Formula; Space group; Method; Superconducting temperature at other mu star (0.10) [K]; Superconducting temperature at other mu star (0.16) [K]
TaNb2Mo3; P4/mmm; DFT-r2SCAN; 0.00; 0.00
monoclinic Pt3Si; -; PBEsol + spin-orbit coupling; 0.00; 0.00
Y5SbP4; R-3m; PBEsol + spin-orbit coupling; 0.00; 0.00
Ca2Ni2Rh; Immm; DFT-r2SCAN; 0.00; 0.00